Simulation summary

crystal & space group & theory & remark & result \\
\hline
V2Pt2S6TeSe & Cm & HSE06+D3(BJ) & another spin order may be lower & total spin moment 1.99 μB per formula unit \\
Mg1 Te2 Zn1 & I$\bar{4}$2d & PBE & - & net magnetic moment 0.00 μB per formula unit \\